| formula | symmetry | method | result |
|---|---|---|---|
| orthorhombic Ba$_{3}$Ag$_{9}$In$_{2}$ | Immm | DFT (r2SCAN) | plasma frequency 3.40 eV; rms Fermi velocity 4.88 ×10⁵ m/s; resistivity times mean free path 22.7 ×10⁻¹⁶ Ω m²; lowest plasma frequency 3.20 eV; highest plasma frequency 3.66 eV; resistivity times mean free path along best axis 20.7 ×10⁻¹⁶ Ω m² |
| hexagonal UCoGe | P6$_{3}$/mmc | DFT (r2SCAN) | plasma frequency 1.25 eV; rms Fermi velocity 1.48 ×10⁵ m/s; resistivity times mean free path 50.0 ×10⁻¹⁶ Ω m²; lowest plasma frequency 1.13 eV; highest plasma frequency 1.31 eV; resistivity times mean free path along best axis 46.6 ×10⁻¹⁶ Ω m² |
| orthorhombic Sc$_{4}$CuC$_{2}$ | Cmcm | DFT (r2SCAN) | plasma frequency 1.58 eV; rms Fermi velocity 1.79 ×10⁵ m/s; resistivity times mean free path 40.2 ×10⁻¹⁶ Ω m²; lowest plasma frequency 1.00 eV; highest plasma frequency 2.32 eV; resistivity times mean free path along best axis 22.4 ×10⁻¹⁶ Ω m² |
| hexagonal Mg$_{4}$Al$_{3}$ | P6/mmm | DFT (r2SCAN) | plasma frequency 7.88 eV; rms Fermi velocity 10.7 ×10⁵ m/s; resistivity times mean free path 8.78 ×10⁻¹⁶ Ω m²; lowest plasma frequency 7.24 eV; highest plasma frequency 8.19 eV; resistivity times mean free path along best axis 8.30 ×10⁻¹⁶ Ω m² |
| Ru6PdP4 | P-6m2 | DFT (r2SCAN) | plasma frequency 2.34 eV; rms Fermi velocity 1.99 ×10⁵ m/s; resistivity times mean free path 22.4 ×10⁻¹⁶ Ω m²; lowest plasma frequency 2.15 eV; highest plasma frequency 2.69 eV; resistivity times mean free path along best axis 17.7 ×10⁻¹⁶ Ω m² |
| CaLaAg2 | Fm-3m | DFT (r2SCAN) | plasma frequency 4.37 eV; rms Fermi velocity 4.92 ×10⁵ m/s; resistivity times mean free path 13.6 ×10⁻¹⁶ Ω m² |
| orthorhombic CaYNi$_{2}$Si$_{4}$ | Amm2 | DFT (r2SCAN) | plasma frequency 4.89 eV; rms Fermi velocity 6.79 ×10⁵ m/s; resistivity times mean free path 14.2 ×10⁻¹⁶ Ω m²; lowest plasma frequency 3.67 eV; highest plasma frequency 5.72 eV; resistivity times mean free path along best axis 10.1 ×10⁻¹⁶ Ω m² |
| trigonal ScPt$_{3}$Zn$_{2}$ | P$\bar{3}$m1 | DFT (r2SCAN) | plasma frequency 5.38 eV; rms Fermi velocity 6.13 ×10⁵ m/s; resistivity times mean free path 11.0 ×10⁻¹⁶ Ω m²; lowest plasma frequency 4.66 eV; highest plasma frequency 5.70 eV; resistivity times mean free path along best axis 9.97 ×10⁻¹⁶ Ω m² |